r2SCAN0, of the electrons alone, at long wavelengths gives ν-DyBO3 a refractive index anisotropy (Δn) of 0.103 and a RI of 1.775.
r2SCANh, of the electrons alone, at long wavelengths gives CsYO2 (P63/mmc, #194) a refractive index anisotropy (Δn) of 0.040 and a RI of 1.916.
r2SCAN0, of the electrons alone, at long wavelengths gives Mg3V2O8 (Cmce, #64) a refractive index anisotropy (Δn) of 0.009 and a RI of 1.817.
HSE06, of the electrons alone, at long wavelengths gives TaAs4O8F (P4mm, #99) a refractive index anisotropy (Δn) of 0.323 and a RI of 1.770.
r2SCANh, of the electrons alone, at long wavelengths gives Ti2PoO6 (P-1, #2) a refractive index anisotropy (Δn) of 0.102 and a RI of 2.388.